compound; space group; functional; total magnetic moment [μB/formula unit]
K3Gd(PO4)2; P21/m; r2SCAN meta-GGA; 7.0